Computed values

Formula, Space group, Case, Theory, Remark, Final-state energy for H2 dissociation onto adjacent sites (r2SCAN) [eV]
Hf4ZrN4 (hafnium zirconium nitride), I4/m, (001) face, r²SCAN, "on (001), next to Hf and Zr", -1.04